DFT results

r2SCAN gives rhombohedral MgZn2IrO6 (R3) an electron effective mass for density of states calculations of 2.8 m0, an electron effective density of states (Nc) at room temperature of 1.2e+20 cm^-3, an energy offset of the next same-spin conduction band of 0.24 eV, an effective mass of a hole (m*_h) of 2.5 m0, a hole DOS mass m_dh of 3.7 m0 and a 300 K effective density of valence-band states N_V of 1.8e+20 cm^-3. r²SCAN+rVV10 predicts that tetragonal Ba6Hf5S16 (I4/mmm) has a calculated E_gap of 0.8 eV. PBEsol on HSE06 bands+SOC gives holes in GeS2 (I-42d) (remark: The power factor isn't converged with the carriers' mesh of wavevectors) a m*_cond ∥ a at room temperature of 1.3 m0 and a conductivity effective mass m*_σ along c (T = 300 K) of 0.69 m0. r²SCAN+rVV10 predicts that monoclinic MgSn2Te4 (C2/m) has a zz component of the Mg electric-field-gradient tensor in its principal axis system of 0.39 ×10²¹ V/m², a η_Q(Mg) of 0.81, an unsigned quadrupole coupling constant (QCC) of Mg of 1.89 MHz, a maximum magnesium nuclear quadrupole resonance (NQR) frequency of 0.515 MHz, a zz component of the Sn electric-field-gradient tensor in its principal axis system of -14.0 ×10²¹ V/m² and a η_Q(Sn) of 0.00. r²SCAN+U predicts that monoclinic Pu2Si2O7 (C2/m) has a hull distance of 30 meV per atom and a ρ_calc of 7.01 g/cc. r²SCAN+rVV10 gives monoclinic CdSnSbAs (Cc) a phonon band center of 127 cm⁻¹, a Debye characteristic temperature from the first moment of the phonon spectrum of 244 K, a widest phononic band gap of 0 cm⁻¹, a zero-point energy (ZPE) of 23.7 meV per atom and a heat capacity per unit mass at constant volume and 298 K of 0.224 J/g·K. Measurements on ZnS (phase not stated) find a surface ionisation energy of 7.5 eV (photothreshold). r2SCAN gives the (11-20) surface of 4H-ZnS (P63mc) an E_vac − E_VBM of 6.4 eV. r²SCAN+rVV10 predicts that monoclinic Cs2Ce2HfSe6 (C2/m) has an electron effective mass for density of states calculations of 1.1 m0, an electron effective density of states (Nc) at room temperature of 2.9e+19 cm^-3, an energy offset of the next same-spin conduction band of 0.15 eV, a hole DOS mass m_dh of 32 m0, a 300 K effective density of valence-band states N_V of 4.6e+21 cm^-3 and a splitting between the top valence band and the next same-spin band of 1.45 eV. r²SCAN+rVV10 predicts that hexagonal Nb2AlC(10-10) on rhombohedral BaGeF6(11-20) (remark: this method failed a lab check: work of separation) has an interfacial work of separation of 0.327 J/m2. HSE06 gives the tetragonal Ag2ZnSiTe4 (112) surface (I-4) (outermost layer Te, subsurface Ag2ZnSi, from the bulk band edges) an E_vac − E_VBM of 6.2 eV. r²SCAN+D4 gives tetragonal Tm2CdO2Cl4 (P-4m2) (remark: 4f moments left out) a magnetic moment of 0.0 μB per atom. r2SCAN gives tetragonal TiPt12Sn3 (P4/mmm) a per-atom electron population of the occupied Sn(5p) states of 2.5 and a Sn 5p-band center vs. E_F (occupied states) of -5.54 eV. r²SCAN+U predicts that NiSnF4 (P-1) has a largest atom-resolved magnetic moment of 1.75 Bohr magnetons, a J_s of 0.00 T and an energy change from FM to the most stable non-FM ordering of -12 meV per magnetic atom. r²SCAN+U+rVV10 gives monoclinic CoMn2O6 (C2/m) a K/μ of 1.60, a longitudinal sound velocity of 5.42 km s⁻¹, a sound velocity v_T (shear mode) of 3.17 km s⁻¹, a Debye sound velocity v_D of 3.51 km s⁻¹, a Θ_D of 481 K and a minimum lattice thermal conductivity κ_min of 1.4 W/m·K. r2SCAN gives the (111) surface of pyrite-type PtP2 (Pa-3) (ending in 3 P over P) an E_surf of 2.2 J/m2. HSE06+SOC gives holes in CaZnOSe (P63mc) a maximum PF/τ at room temperature of 5.0 ×10¹⁰ W/(m K² s), a maximum PF/τ at 600 K of 18 ×10¹⁰ W/(m K² s) and a maximum PF/τ at 900 K of 35 ×10¹⁰ W/(m K² s). r2SCAN gives orthorhombic Ba6MgZn5 (Cmmm) a per-atom electron population of the occupied Ba(5p) states of 6.0, a Ba 5p-band center vs. E_F (occupied states) of -14.13 eV, a per-atom electron population of the occupied Zn(3d) states of 10 and a Zn 3d-band center vs. E_F (occupied states) of -7.18 eV. r²SCAN+U predicts that orthorhombic Mn2O3Br (Pnma) has a magnetic moment of 0.0 μB per atom. SOGGA11 gives Re substituting for W in D019 WCo3 (P63/mmc) (1 in 6) a density of states N(E) averaged over approximately E_F ± 0.4 eV of 0.923 states/eV per atom, a near-E_F spin polarization of -1.33 %, a cell spin magnetic moment of 3.008 Bohr magnetons and a maximum atom-resolved spin moment of 0.197 Bohr magnetons. r2SCAN predicts that orthorhombic BaMg3In3 (Pmmn) has a zz component of the Ba electric-field-gradient tensor in its principal axis system of 3.74 ×10²¹ V/m², a η_Q(Ba) of 0.17, an unsigned quadrupole coupling constant (QCC) of Ba of 21.3 MHz and a maximum barium nuclear quadrupole resonance (NQR) frequency of 10.7 MHz. r2SCAN predicts that amorphous Ge–Si–Te (29 at.% Ge, 37 at.% Si and 34 at.% Te) (remark: a learned potential made the glass) has a low-frequency dielectric constant of 19.207. HSE06+SOC gives cubic Sr2AuSb (Fm-3m) an intrinsic carrier concentration at 600 K of 6.6e+16 cm^-3 and an intrinsic carrier concentration at 900 K of 1.6e+18 cm^-3. r²SCAN+D3(BJ)-ATM gives tetragonal YAsV2O8 (I-4m2) (remark: without LO-TO splitting) a highest optical phonon frequency at Γ of 938 cm⁻¹. r²SCAN+rVV10 gives a neutral S vacancy defect in orthorhombic silicon(II) sulfide (SiS) (Cmc2_1) (S-rich) an unrelaxed E_form of 2.99 eV and a ΔM_net of 0.0 Bohr magnetons.